Simulation summary

r2SCAN predicts that holmium oxysulfide (Ho2O2S) (space group P-3m1, #164) has a shear modulus of elasticity of 74.5 GPa, an E of 189 GPa, a ν of 0.27, a D_calc of 8.15 g/cm³, a B of 134 GPa and a Ranganathan–Ostoja-Starzewski anisotropy index of 0.11. Measurements on it find a density of 8.02 g/cm³ (X-ray).